| compound | symmetry | functional | result | expt. |
|---|---|---|---|---|
| tetragonal Rh-Pd compound Rh₃Pd | P4/mmm | r²SCAN | bare intraband plasma frequency ħω_p 7.32 eV; lowest unscreened intraband plasma energy over electric-field directions 6.74 eV; lowest plasmon frequency 8.65 eV; localized surface plasmon resonance quality factor −ε1/ε2 at 633 nm 1.2; solar absorptance of an opaque sample 16 %; visible light transmission (VLT) through a 10 nm film 12 % | - |
| orthorhombic Fe | Cmcm | r²SCAN | bare intraband plasma frequency ħω_p 7.12 eV; lowest unscreened intraband plasma energy over electric-field directions 7.00 eV; localized surface plasmon resonance quality factor −ε1/ε2 at 633 nm 0.04; solar absorptance of an opaque sample 36 %; visible light transmission (VLT) through a 10 nm film 22 % | Fe (Im-3m): plasma energy = 3.94 eV (from infrared Drude fit, optical) |
| tetragonal Mo-Pt-Zn compound MoPt₃Zn₂ | P4/mmm | r²SCAN | bare intraband plasma frequency ħω_p 6.04 eV; lowest unscreened intraband plasma energy over electric-field directions 5.81 eV; lowest plasmon frequency 19.62 eV; localized surface plasmon resonance quality factor −ε1/ε2 at 633 nm 0.10; solar absorptance of an opaque sample 35 %; visible light transmission (VLT) through a 10 nm film 17 % | - |
| tetragonal scandium tantalum ruthenium silicide (Sc₂TaRu₅Si₂) | P4/mbm | r²SCAN | bare intraband plasma frequency ħω_p 2.52 eV; lowest unscreened intraband plasma energy over electric-field directions 2.09 eV; lowest plasmon frequency 20.69 eV; solar absorptance of an opaque sample 51 %; visible light transmission (VLT) through a 10 nm film 18 %; spectral extent of optical hyperbolicity 0.00 eV | - |
| trigonal calcium hafnium phosphide (CaHf₂P₃) | P3̄m1 | r²SCAN | bare intraband plasma frequency ħω_p 3.88 eV; lowest unscreened intraband plasma energy over electric-field directions 2.23 eV; lowest plasmon frequency 18.15 eV; solar absorptance of an opaque sample 57 %; visible light transmission (VLT) through a 10 nm film 49 %; spectral extent of optical hyperbolicity 0.23 eV | - |
| triclinic Ta-Nb-Al compound Ta₈Nb₂Al | P1̄ | r²SCAN | bare intraband plasma frequency ħω_p 4.03 eV; lowest unscreened intraband plasma energy over electric-field directions 3.61 eV; lowest plasmon frequency 21.09 eV; localized surface plasmon resonance quality factor −ε1/ε2 at 633 nm 0.39; solar absorptance of an opaque sample 34 %; visible light transmission (VLT) through a 10 nm film 27 % | - |
| Ta2VPt | P42/mmc | r²SCAN | bare intraband plasma frequency ħω_p 2.79 eV; lowest unscreened intraband plasma energy over electric-field directions 2.33 eV; lowest plasmon frequency 16.90 eV; localized surface plasmon resonance quality factor −ε1/ε2 at 633 nm 0.05; solar absorptance of an opaque sample 36 %; visible light transmission (VLT) through a 10 nm film 14 % | - |
| Cu3Au-type TiIr₃ | - | r²SCAN | bare intraband plasma frequency ħω_p 6.04 eV; solar absorptance of an opaque sample 37 %; visible light transmission (VLT) through a 10 nm film 9 %; mean interband ε″ (800–2500 nm) 32 | - |
| Ti3AgN | Cmcm | r²SCAN | bare intraband plasma frequency ħω_p 2.92 eV; lowest unscreened intraband plasma energy over electric-field directions 2.21 eV; lowest plasmon frequency 14.10 eV; localized surface plasmon resonance quality factor −ε1/ε2 at 633 nm 0.16; solar absorptance of an opaque sample 44 %; visible light transmission (VLT) through a 10 nm film 26 % | - |
| HfIr2Si2 | I4/mmm | r²SCAN | bare intraband plasma frequency ħω_p 5.23 eV; lowest unscreened intraband plasma energy over electric-field directions 4.59 eV; lowest plasmon frequency 19.65 eV; localized surface plasmon resonance quality factor −ε1/ε2 at 633 nm 0.04; solar absorptance of an opaque sample 45 %; visible light transmission (VLT) through a 10 nm film 31 % | - |
| hexagonal Zr-Cu-Ga compound ZrCuGa | P6₃/mmc | r²SCAN | bare intraband plasma frequency ħω_p 4.47 eV; lowest unscreened intraband plasma energy over electric-field directions 4.39 eV; solar absorptance of an opaque sample 50 %; visible light transmission (VLT) through a 10 nm film 35 %; mean interband ε″ (800–2500 nm) 16 | - |
| rhombohedral Sc-Ni-Pt-Au compound Sc₄Ni₂PtAu | R3̄m | r²SCAN | bare intraband plasma frequency ħω_p 4.75 eV; lowest plasmon frequency 12.48 eV; localized surface plasmon resonance quality factor −ε1/ε2 at 633 nm 0.23; solar absorptance of an opaque sample 39 %; visible light transmission (VLT) through a 10 nm film 48 %; spectral extent of optical hyperbolicity 0.00 eV | - |
| monoclinic Pd-Pt-Cu compound Pd₆Pt₂Cu | C2/m | r²SCAN | bare intraband plasma frequency ħω_p 5.60 eV; lowest unscreened intraband plasma energy over electric-field directions 4.97 eV; lowest plasmon frequency 22.17 eV; localized surface plasmon resonance quality factor −ε1/ε2 at 633 nm 1.1; solar absorptance of an opaque sample 22 %; visible light transmission (VLT) through a 10 nm film 25 % | - |
| orthorhombic Sr-Ag-Au compound Sr₃Ag₃Au₈ | Immm | r²SCAN | bare intraband plasma frequency ħω_p 4.40 eV; lowest unscreened intraband plasma energy over electric-field directions 3.62 eV; localized surface plasmon resonance quality factor −ε1/ε2 at 633 nm 0.82; solar absorptance of an opaque sample 36 %; visible light transmission (VLT) through a 10 nm film 39 %; spectral extent of optical hyperbolicity 0.00 eV | - |
| monoclinic Ni-Cu-Au-Zn compound Ni₂Cu₂AuZn₂ | C2/m | r²SCAN | bare intraband plasma frequency ħω_p 6.36 eV; lowest unscreened intraband plasma energy over electric-field directions 6.21 eV; localized surface plasmon resonance quality factor −ε1/ε2 at 633 nm 0.28; solar absorptance of an opaque sample 33 %; visible light transmission (VLT) through a 10 nm film 24 %; spectral extent of optical hyperbolicity 0.00 eV | - |
| Ag7Zn3 | C2/m | r²SCAN | bare intraband plasma frequency ħω_p 8.28 eV; lowest unscreened intraband plasma energy over electric-field directions 7.84 eV; localized surface plasmon resonance quality factor −ε1/ε2 at 633 nm 4.3; solar absorptance of an opaque sample 14 %; visible light transmission (VLT) through a 10 nm film 46 %; spectral extent of optical hyperbolicity 0.00 eV | - |